Calculated properties

| crystal | space group | system | theory | remark | average electron effective mass [m_0] | experiment |
|---|---|---|---|---|---|---|
| AsTeSe2 | P1, triclinic | - | r2SCAN+rVV10 | - | 0.84 | - |
| AlB3N3P | P-6m2, hexagonal | - | rev-vdW-DF2 | doubtful: the gap is so narrow that the bands may be inverted | 0.42 | - |
| LaVS3 | Pnma, orthorhombic | - | r2SCAN | - | 2.00 | - |
| Tl3CeDy2S6 | C2/m, monoclinic | - | r2SCAN+rVV10 | - | 4.10 | - |
| K2BaCd2O4 | C2/m, monoclinic | - | PBEsol | - | 0.44 | - |
| hexagonal LiBH4 | P63mc | - | r2SCAN | - | 1.10 | - |
| C8H6Cl2N2 | Pca21, orthorhombic | - | r2SCAN+D3(BJ) | - | 2.11 | - |
| keatite (SiO2) | P43212 | -4.5% uniaxial strain along [110], other dimensions held | r2SCAN | - | 0.54 | SiO2 (amorphous): electron mass = 0.5 m_e (film, tunnelling effective mass, thermally grown thin oxide, Fowler-Nordheim tunnelling) |
| ZnNiVO4 | Imma | - | r2SCAN+U | - | 4.40 | - |
| Rb4CuAu3O8 | Cm, monoclinic | at 0.5 GPa | r2SCAN | - | 2.54 | - |
| Ba4PbO5 | I4 | - | TM | doubtful | 0.71 | - |
| AuSe2Br6 | P-1, triclinic | - | r2SCAN+rVV10 | - | 0.91 | - |
| BaSrMgAs2 | Cmc21 | - | r2SCAN+rVV10 | - | 0.37 | - |
| ordered AgIn0.5Ga0.5O2 | P-31m, trigonal | - | PBEsol | - | 0.30 | - |
| BaMn(PO4)2 | P-3, trigonal | - | r2SCAN+U | - | 26.00 | - |
| Rb2MgH2F2 | I4/mmm, tetragonal | - | r2SCAN | - | 0.50 | - |
| C14H12Br2O2 | C2/c | - | r2SCAN+rVV10 | - | 5.80 | - |
| RbSi3As3 | Pbam, orthorhombic | - | r2SCAN+rVV10 | - | 0.38 | - |
| C10H4F2O2S | Pnma | - | r2SCAN+rVV10 | - | 3.80 | - |
| GeAt2 | R-3m, rhombohedral | - | r2SCAN+rVV10 | - | 0.21 | - |
| Cs2K3NaH4Br2 | Amm2 | - | BEEF-vdW | - | 0.60 | - |
| Sr2CuO2Cl | R-3m | - | r2SCAN | - | 0.92 | - |
| B2NP | I-42d | - | LAK | doubtful | 0.40 | - |
| FeO(SO4) | C2/c, monoclinic | - | r2SCAN+U | - | 3.70 | - |